Calculated properties

[GGA-PBE] GeSnSTe (P4/mmm): cell volume V (4 atoms) = 106.1 Å³
[HSE06 hybrid DFT] BaScAl (P4/nmm, no. 129): cell volume (6 atoms) = 200.0 Å³, volume per atom = 33.34 Å³
[WC] KFeF6 (R-3, no. 148): unit cell volume (hexagonal axes, 24 atoms) = 333.2 Å³
[r2SCAN meta-GGA] Au2AgGa (Pmmn, no. 59): volume of the conventional unit cell (8 atoms) = 137.4 Å³
[GGA-PBEsol] Mg3NSb (Pm-3m): volume of the unit cell = 81.71 Å³, number of formula units Z = 1, volume per atom = 16.34 Å³
[DFT-LDA] Hf3SnO8 (Pmm2, no. 25): unit cell volume (Z = 1) = 128.7 Å³
[HSE06 hybrid DFT] Cr2MoRh6Pt3 (C2/m, no. 12): volume of the unit cell = 336.8 Å³, number of atoms in the cell = 24, volume per atom = 14.03 Å³
[r2SCAN meta-GGA] Rb12Au5Bi (Immm): unit cell volume = 1637 Å³, number of formula units Z = 2, volume per atom = 45.48 Å³